DFT results

formula & space group & functional & reflectance (450 nm) [%] & reflectance (550 nm) [%] & reflectance (633 nm) [%] & reflectance (650 nm) [%] \\
\hline
Ag1 Lu1 Sn1 & P6$_3$mc & r2SCAN & 48 & 57 & 58 & 57 \\
Cu3 Pd2 Sr3 & Cmcm & r2SCAN & 43 & 45 & 49 & 49 \\
VCrNiIr & Pmmm & r2SCAN & 66 & 66 & 63 & 63 \\
Bi1 Ga5 Mg6 & Cmmm & r2SCAN & 68 & 73 & 76 & 76 \\
Ba2 O6 Re1 Tb1 & Fm$\bar{3}$m & r2SCAN & 14 & 10 & 6 & 5 \\
Au6 Pd2 Sn1 & P4$_2$/mnm & r2SCAN & 49 & 55 & 65 & 66 \\
Mg1 Pt6 Y1 & P4/mmm & r2SCAN & 67 & 58 & 50 & 50 \\
B1 In1 Y3 & Pm$\bar{3}$m & r2SCAN & 55 & 34 & 37 & 38 \\
As2 Pd7 Sb1 & I4/mmm & r2SCAN & 43 & 52 & 59 & 59 \\
Hf1 N4 Ti3 & Pm$\bar{3}$m & r2SCAN & 20 & 75 & 88 & 89 \\
Li1 Pd2 Sn4 Yb1 & Amm2 & r2SCAN & 51 & 55 & 53 & 53 \\
Al1 Au2 In1 La1 & P4/nmm & r2SCAN & 38 & 56 & 56 & 57 \\
Ba1 In2 Pd4 Y1 & P$\bar{6}$m2 & r2SCAN & 38 & 43 & 56 & 60 \\
Au1 Mn1 N1 Ni2 & P4/mmm & r2SCAN & 47 & 48 & 48 & 48 \\
Zr6Pt7Ga16 & Fm-3m & r2SCAN & 51 & 48 & 54 & 53 \\
Ag1 Al3 La2 Zn4 & P$\bar{4}$m2 & r2SCAN & 55 & 57 & 57 & 57 \\
In1 Ir1 Rh1 Zn1 & F$\bar{4}$3m & r2SCAN & 50 & 52 & 52 & 52 \\
O1 Pd1 Y3 & Cmcm & r2SCAN & 34 & 53 & 57 & 56 \\
Al2 Au1 Pt9 & P4/mmm & r2SCAN & 63 & 66 & 65 & 64 \\
C2 S1 Sn1 Y4 & P$\bar{6}$m2 & r2SCAN & 32 & 41 & 43 & 43 \\
La4Ni4Bi3Sb5 & P-4m2 & r²SCAN+rVV10 & 41 & 51 & 44 & 44 \\
Ca2ScRh4Sb3 & P-4m2 & r2SCAN & 45 & 43 & 49 & 49 \\
Ca2 Cu1 Ga3 & Cm & r2SCAN & 56 & 58 & 55 & 55 \\
Si1 Sn1 Zr4 & P4/mcc & r2SCAN & 47 & 48 & 52 & 53 \\
Ag2 Pt3 & R$\bar{3}$m & r2SCAN & 57 & 64 & 70 & 71 \\
Al1 Cr1 O8 Pt2 & Immm & r2SCAN & 24 & 21 & 21 & 20 \\
AuGeS & Pca21 & r2SCAN & 43 & 52 & 53 & 53 \\
YZn3Al & I4mm & r2SCAN & 51 & 49 & 48 & 48 \\
Er1 P2 Ru2 & I4/mmm & r2SCAN & 40 & 44 & 47 & 47 \\
Ag1 Ca1 Ge2 & P2$_1$/m & r2SCAN & 47 & 44 & 39 & 39 \\
Bi3 Te4 & R$\bar{3}$m & r²SCAN+rVV10 & 77 & 74 & 68 & 67 \\
Ca3 In1 Mg2 & P4/mmm & r2SCAN & 55 & 62 & 60 & 60 \\